{"formula": "intermetallic YRh2", "sg": "Fd-3m, cubic", "xc": "rVV10", "conventional cell volume (24 atoms) [Å³]": 439.9, "volume per atom [Å³]": 18.33}
{"formula": "Cs2HgSiTe4", "sg": "I-42m, tetragonal", "xc": "r2SCAN+rVV10", "volume of the unit cell (16 atoms) [Å³]": 600.0}
{"formula": "P2S6Sn", "sg": "R3, rhombohedral", "xc": "vdW-DF-cx", "volume of the unit cell (hexagonal axes) [Å³]": 599.7, "number of atoms in the cell": 27}
{"formula": "cadmium oxide (CdO)", "sg": "P42/mnm, tetragonal", "xc": "PBE", "unit cell volume [Å³]": 144.0, "number of formula units Z": 4, "volume per atom [Å³]": 18.00}
{"formula": "BeCd7S6Se2", "sg": "P3m1, trigonal", "xc": "HSE06", "volume of the conventional unit cell (16 atoms) [Å³]": 398.9}
{"formula": "intermetallic Ca2MgTl4Al2", "sg": "C2/m, monoclinic", "xc": "r2SCAN+rVV10", "conventional cell volume [Å³]": 449.7, "number of formula units Z": 2}
{"formula": "barium ruthenium silicide (BaRu4Si4)", "sg": "P42/n, tetragonal", "xc": "r2SCAN", "conventional cell volume (Z = 2) [Å³]": 307.3}
{"formula": "intermetallic ScZr2Mg", "sg": "I-4m2, tetragonal", "xc": "r2SCAN", "cell volume [Å³]": 182.3, "number of formula units Z": 2, "volume per atom [Å³]": 22.78}
{"formula": "magnesium zinc oxide (MgZn6O7)", "sg": "Cm, monoclinic", "xc": "PBE", "cell volume [Å³]": 346.0, "number of formula units Z": 2}
{"formula": "cobalt oxide (CoO2)", "sg": "Pnnm, orthorhombic", "xc": "r2SCAN+U+rVV10", "unit cell volume (Z = 2) [Å³]": 49.68}
{"formula": "Al5As3PSb", "sg": "Imm2, orthorhombic", "xc": "MACE-MPA-0 (machine-learned potential)", "unit cell volume [Å³]": 477.3, "number of formula units Z": 2, "volume per atom [Å³]": 23.86}
{"formula": "tin silicide (SnSi7)", "sg": "R3, rhombohedral", "xc": "PBE", "unit cell volume (hexagonal axes, 24 atoms) [Å³]": 477.9, "volume per atom [Å³]": 19.91}
{"formula": "ScCrIr2Sb2", "sg": "Pmn21", "xc": "r2SCAN", "cell volume V (12 atoms) [Å³]": 237.8}
{"formula": "molybdenum oxide (MoO2)", "sg": "Pbcn, orthorhombic", "xc": "PBEsol", "volume of the unit cell (Z = 4) [Å³]": 128.0}
{"formula": "cesium lithium cadmium oxide (CsLiCd3O4)", "sg": "Pm, monoclinic", "xc": "r2SCAN", "unit cell volume (Z = 4) [Å³]": 579.6}
{"formula": "Mo2S2SeTe", "sg": "P3m1, trigonal", "xc": "r2SCAN+rVV10", "cell volume [Å³]": 122.0, "number of formula units Z": 1}
{"formula": "cesium strontium palladium iodide (Cs7SrPd4I24)", "sg": "Fmm2, orthorhombic", "xc": "HSEsol", "conventional cell volume [Å³]": 5702, "number of atoms in the cell": 144}
{"formula": "calcium silicide (CaSi2)", "sg": "Cmmm, orthorhombic", "xc": "r2SCAN", "cell volume (Z = 2) [Å³]": 124.2}
{"formula": "Ca7Sn16TaO32", "sg": "P1", "xc": "r2SCANh", "unit cell volume (Z = 1) [Å³]": 855.1}
{"formula": "Be3SeTe3Zn", "sg": "Pm, monoclinic", "xc": "PET-OMAD-S (machine-learned potential)", "volume of the conventional unit cell [Å³]": 177.6, "number of formula units Z": 1}
{"formula": "intermetallic Ti2V2Au", "sg": "I4/mmm, tetragonal", "xc": "r2SCAN", "volume of the conventional unit cell (Z = 2) [Å³]": 153.0, "volume per atom [Å³]": 15.30}
{"formula": "actinium rhodium nitride (AcRhN)", "sg": "P4/mmm, tetragonal", "xc": "r2SCAN", "cell volume [Å³]": 58.65, "number of formula units Z": 1}
{"formula": "sodium molybdenum chloride (NaMoCl6)", "sg": "R-3, rhombohedral", "xc": "PET-OMat-S (machine-learned potential)", "unit cell volume (hexagonal axes, Z = 3) [Å³]": 659.6}
{"formula": "Ba2Fe2As2N", "sg": "C2/m", "xc": "r2SCAN", "unit-cell volume (Z = 2) [Å³]": 310.1}